{"compound": "SrIn2Se2S2", "space_group": "Cccm", "method": "r2SCAN+rVV10", "Se rms displacement from equilibrium along a, ⟨u_a²⟩^(1/2), at 298 K [Å]": 0.109, "root-mean-square displacement of selenium atoms along b at 298 K [Å]": 0.128, "u_rms of Se along c at 298 K [Å]": 0.102, "S rms displacement from equilibrium along a, ⟨u_a²⟩^(1/2), at 298 K [Å]": 0.108, "root-mean-square displacement of sulfur atoms along b at 298 K [Å]": 0.111, "u_rms of S along c at 298 K [Å]": 0.117}
{"compound": "Ba3RuO5", "space_group": "Pnnm", "method": "DFT-r2SCAN", "heat of formation [eV atom⁻¹]": -2.41}
{"compound": "Ba2CdAs2", "space_group": "Cmc2_1", "system": "electron carriers", "method": "r2SCAN + SOC", "remark": "The undoped crystal's own electrons and holes change the coefficient by 10 μV/K or more up to 10¹⁸ per cm³ at 900 K, and the second set's often at heavier doping and lower temperature too. Those values hang on the gap, and on giving electrons and holes the same relaxation time. r2SCAN usually makes a gap too narrow. HSE06 gives these bands a gap of 1.03 eV", "S (600 K, doping 1e+18 cm⁻³) [uV/K]": -377, "S (600 K, doping 1e+19 cm⁻³) [uV/K]": -193, "S (600 K, doping 1e+20 cm⁻³) [uV/K]": -83}
{"compound": "SmZrF7", "space_group": "P2_1", "method": "r2SCAN shifted to the HSE06 gap", "remark": "4f levels left out", "direct absorption onset at α = 1 μm⁻¹ [eV]": 8.67, "theoretical absorption onset relative to the band gap [eV]": 0.22, "direct absorption onset at α = 10 μm⁻¹ [eV]": 8.78, "absorption coefficient at 589 nm from direct transitions [per μm]": 0.00, "limiting efficiency of a 0.5-micrometre-thick solar cell based on the direct absorption spectrum [%]": 0.0}
{"compound": "ZrTi2Ga4", "space_group": "I4/mmm", "method": "DFT-r2SCAN", "energy below which phonons contribute half of the electrical resistivity at 77 K [meV]": 12}
{"compound": "Cs2Pb2Ti2O7", "space_group": "P-3m1", "method": "DFT-r2SCAN", "convex hull distance ΔE_hull [meV per atom]": 0.0, "cohesive energy per atom [eV atom⁻¹]": 5.20, "crystal density [g cm⁻³]": 5.32, "formation energy per atom including spin-orbit coupling [eV atom⁻¹]": -2.379}
{"compound": "Pt2Au3", "space_group": "R-3m", "method": "DFT-r2SCAN", "average volume per atom [Å3/atom]": 16.6}
{"compound": "defect chalcopyrite zinc gallium telluride", "space_group": "I-4", "method": "r2SCAN and r2SCAN+rVV10", "high-frequency dielectric constant": 9.07, "ionic dielectric constant": 2.55, "index of refraction": 3.01, "optical anisotropy Δn": 0.024, "normal-incidence reflectance below the band gap": 0.251, "electronic dipole polarizability [Å³ per formula unit]": 36.6}
{"compound": "2H-barium nickelate", "system": "(11-20) surface, O-terminated, with BaNiO beneath, from the bulk band edges", "method": "DFT-HSE06", "surface ionization potential [eV]": 6.99}
{"compound": "Ac2FeCrO6", "space_group": "P4/mmm", "method": "r2SCAN+U", "mean Fe Bader volume [Å³]": 7.0, "mean Cr Bader volume [Å³]": 7.2, "mean Ac Bader volume [Å³]": 19.9, "mean O Bader volume [Å³]": 11.7}
{"compound": "ScZrAs2", "space_group": "R-3m", "method": "DFT-r2SCAN", "remark": "metallic, and in good metals electrons carry most of the heat", "Pugh ratio (K/G)": 1.63, "longitudinal sound velocity vL [km s⁻¹]": 5.80, "transverse sound velocity [km s⁻¹]": 3.37, "average sound velocity [km s⁻¹]": 3.74, "Debye temperature (ΘD) [K]": 408, "minimal lattice thermal conductivity (k_min) [W/(m K)]": 0.94}
{"compound": "P63/mmc Ti2AlN(0001) on Ia-3 Y2O3(110)", "method": "r2SCAN+rVV10", "d_min (film–substrate) [Å]": 1.96, "interface dipole (ID) [eV]": 3.32}
{"compound": "Ca6Sn2NH", "space_group": "Fm-3m", "system": "temperature: 600 K", "method": "DFT-r2SCAN", "wavenumber below which modes carry 50% of the heat in a polycrystal with 100 nm grains [cm-1]": 65, "wavenumber below which modes carry 90% of the heat in a polycrystal with 100 nm grains [cm-1]": 180}
{"compound": "Ca4Au3Sb", "space_group": "I4/mmm", "method": "r2SCAN+rVV10", "average volume per atom [Å3/atom]": 24.3}
{"compound": "Sr3MgV2O9", "space_group": "P-3m1", "method": "DFT-HSE06", "theoretical Eg [eV]": 2.58}
{"compound": "Cu3SnO4", "space_group": "Cm", "system": "(110) surface, terminated by a half layer of Cu, with O beneath", "method": "DFT-r2SCAN", "γ_avg [J m-2]": 0.48, "mean surface stress (fxx + fyy)/2 (tension positive) [N/m]": 0.0}